First-principles data

Formula  Space group  System  Theory  Debye temperature (elastic) [K]
Al2GaHfTiW  P2/m, No. 10  2 + 2 superlattice  DFT (PBEsol)  423.2
ordered PbS0.2Se0.4Te0.4  R-3m, No. 166  R-3m order with 43% unlike pairs  MACE-MPA-0 (machine-learned potential)  174.4